crystal	symmetry	method	calculated band-gap energy [eV]
RbKO	Pnma	DD-r2SCANH with spin-orbit coupling	5.31
Ta₄FeP	P4/mcc	DFT-PBEsol	0.00
ZnSn₃	P6₃/mmc	DFT (LDA)	0.00
Cs₂TlBiF₆	I4/m	DFT-HSE06	4.24